DFT results

Q: What does r2SCAN+rVV10 give for Ag3InSb2 in Cmcm?
A: The volume of the unit cell is 553.4 Å³ and the number of formula units Z is 4.